r²SCAN predicts that HfZr2Ta2O11 (Pnma) has a bulk modulus K of 227 GPa.